Simulation summary

Calculations on Ba2Y2S5 in Pmc21 with r2SCAN yield a cell volume V (Z = 8) of 1971 Å³. Calculations on Bi$_{2}$C$_{3}$N$_{6}$ in R-3c with MACE-MPA-0 (machine-learned potential) yield a cell volume (hexagonal axes) of 1168 Å³ and a number of atoms in the cell of 66. Calculations on TiNi$_{3}$Al$_{2}$ in P4/mmm with r2SCAN yield a cell volume (6 atoms) of 73.57 Å³. With BEEF-vdW, we obtain for NbV$_{3}$Mo$_{2}$Al$_{2}$ in C2 a cell volume of 239.9 Å³ and a number of formula units Z of 2. Calculations on NiMoN2 in P63/mmc with r2SCAN yield a unit cell volume of 75.36 Å³ and a number of formula units Z of 2. Calculations on GeIrO4 in P-421m with r2SCAN yield a unit cell volume (72 atoms) of 718.6 Å³ and a volume per atom of 9.980 Å³. Calculations on magnesium germanium arsenide in Pna2$_{1}$ with PBEsol yield a unit cell volume of 394.7 Å³ and a number of formula units Z of 4. With PET-OMat-S (machine-learned potential), we obtain for MgCd2ZnTe3S in P1 a cell volume of 249.4 Å³ and a number of formula units Z of 1. With rigid-ion Morse (force field), we obtain for CaZn$_{3}$O$_{4}$ in Pm-3m a unit cell volume of 84.89 Å³ and a number of atoms in the cell of 8. With r2SCAN, we obtain for Ni$_{6}$BGa$_{2}$ in P-62m a cell volume V (Z = 1) of 95.24 Å³. Calculations on MoRhIr$_{2}$ in Ama2 with r2SCAN yield a volume of the unit cell of 228.0 Å³ and a number of atoms in the cell of 16. Calculations on Ti2Mo in C2/m with SevenNet-l3i5 (machine-learned potential) yield a unit cell volume of 193.7 Å³, a number of atoms in the cell of 12 and a volume per atom of 16.14 Å³. With r2SCAN, we obtain for YGaO$_{2}$Se in P4mm a unit cell volume of 81.75 Å³ and a number of formula units Z of 1. With LDA, we obtain for lithium azide in C2/m a unit cell volume of 78.36 Å³, a number of atoms in the cell of 8 and a volume per atom of 9.795 Å³. Calculations on Ti$_{2}$MoSi$_{2}$ in C2/m with PBEsol yield a conventional cell volume of 144.7 Å³ and a number of formula units Z of 2. Calculations on FeAu3Cu in C2/c with PBEsol yield a volume of the unit cell (Z = 4) of 299.7 Å³ and a volume per atom of 14.98 Å³.